DFT results

Crystal	Space group	Functional	Result
AlGaAu5	Imma, orthorhombic	DFT-r2SCAN	hull distance 66 meV atom⁻¹; atomisation energy per atom 3.51 eV/atom; density of states at the Fermi level 0.33 per eV per atom; unrenormalized Sommerfeld coefficient γ0 5.39 mJ/(mol K²); mass per unit volume 13.82 g/cc; formation energy with SOC -0.159 eV/atom
Au5Ag	Amm2, orthorhombic	DFT-r2SCAN	hull distance 14 meV atom⁻¹; atomisation energy per atom 3.36 eV/atom; density of states at the Fermi level 0.26 per eV per atom; unrenormalized Sommerfeld coefficient γ0 3.60 mJ/(mol K²); mass per unit volume 17.27 g/cc; formation energy with SOC -0.025 eV/atom
BiNb3	Pm-3n, cubic	PET-OMAD-S (machine-learned potential)	minimum optical phonon frequency ω_min at the Γ point (imaginary modes negative) 80.41 1/cm; directionally averaged linear coefficient of thermal expansion (CTE) at 300 K 8.873 10⁻⁶/K; Gruneisen gamma at 300 K 2.008; molar heat capacity at constant pressure and 300 K 97.00 J/(mol K); S at 298.15 K 142.36 J/(mol K)
FeTaGe	Pnma, orthorhombic	DFT-r2SCAN	hull distance 0.0 meV atom⁻¹; atomisation energy per atom 5.78 eV/atom; density of states at the Fermi level 0.44 per eV per atom; unrenormalized Sommerfeld coefficient γ0 3.09 mJ/(mol K²); mass per unit volume 11.79 g/cc; formation energy with SOC -0.276 eV/atom